DFT results

Task: estimate the PET-OMAD-S (machine-learned potential) result for antifluorite K₂Se (Fm3̄m).
Answer: volume of the unit cell (12 atoms) 441.1 Å³

Q: What does DFT-r2SCAN give for orthorhombic Ga₃PSb₂ (Pmm2)?
A: The volume of the unit cell is 308.6 Å³ and the number of formula units Z is 2.

Q: What does DFT-PBEsol give for cubic MnZn intermetallic (Pm3̄m)?
A: The volume of the unit cell is 25.45 Å³ and the number of atoms in the cell is 2.

Task: estimate the GFN1-xTB (tight binding) result for rhombohedral zirconium niobium selenide (ZrNb₃Se₈) (R3̄m) (remark: doubtful: it relaxed to a cell whose proportions differ from the given one's by over 8%).
Answer: volume of the unit cell (hexagonal axes) 693.0 Å³ and number of formula units Z 3

Task: estimate the DFT-PBEsol result for tetragonal PtRu₈ intermetallic (I4/mmm).
Answer: volume of the unit cell (18 atoms) 243.6 Å³ and volume per atom 13.53 Å³

Task: estimate the optB88-vdW result for rhombohedral scandium sulfide (Sc₄S) (R3̄m).
Answer: volume of the unit cell (hexagonal axes, Z = 3) 334.5 Å³ and volume per atom 22.30 Å³

Q: What does DFT-PBEsol give for Heusler MnFe2Al (Fm-3m)?
A: The volume of the unit cell is 175.7 Å³, the number of formula units Z is 4 and the volume per atom is 10.98 Å³.

Q: What does DFT-r2SCAN give for RbLiO6 (C2/m)?
A: The volume of the unit cell (16 atoms) is 223.9 Å³.